Computed values

Within r2SCAN meta-GGA, Co2CaSi2 [No. 139] is found to have a unit cell volume (10 atoms) of 147.8 Å³.

Within DFT (PBE), Cu3Ge [No. 187] is found to have a unit cell volume (4 atoms) of 54.14 Å³.

Within SevenNet-l3i5 (machine-learned potential), TaYN2O [No. 62] is found to have a unit cell volume (Z = 4) of 250.6 Å³ and a volume per atom of 12.53 Å³.

VKRb2O8 [No. 121] was studied in MACE-MPA-0 (machine-learned potential), where its unit cell volume equals 396.8 Å³ and its number of atoms in the cell equals 24.

Within r2SCAN meta-GGA, Mn3GaN [Pm-3m] is found to have a unit cell volume (5 atoms) of 63.25 Å³ and a volume per atom of 12.65 Å³.

GaMg3N [No. 221] was studied in r2SCAN meta-GGA, where its unit cell volume (Z = 1) equals 77.30 Å³.

Within r2SCAN meta-GGA, MgNi2P [Pnma] is found to have a unit cell volume of 200.8 Å³ and a number of formula units Z of 4.

Within r2SCAN meta-GGA, Sc3VC4 [Immm] is found to have a unit cell volume of 185.6 Å³, a number of atoms in the cell of 16 and a volume per atom of 11.60 Å³.

berthierite (FeSb2S4) [Pnma] was studied in r2SCAN meta-GGA, where its unit cell volume (Z = 4) equals 626.1 Å³.

ordered Mg0.5Cd0.5Te [No. 115] was studied in SG4, where its unit cell volume (4 atoms) equals 134.9 Å³.

Pb2NaCsBr6 [No. 123] was studied in DFT (PBEsol), where its unit cell volume equals 402.5 Å³ and its number of formula units Z equals 1.

Within DFT-LDA, PbMg2Se2S [No. 12] is found to have a unit cell volume of 256.1 Å³, a number of atoms in the cell of 12 and a volume per atom of 21.34 Å³.

Ag2Hf [No. 129] was studied in DFT-LDA, where its unit cell volume (6 atoms) equals 105.3 Å³.

CaAs2O6 [No. 162] was studied in PBE0, where its unit cell volume equals 103.1 Å³ and its number of atoms in the cell equals 9.

Within DFT-LDA, CsCl-type PdCa is found to have a unit cell volume (2 atoms) of 39.96 Å³.

Within r2SCAN meta-GGA, GaYO2 [No. 166] is found to have a unit cell volume (hexagonal axes, 24 atoms) of 370.3 Å³.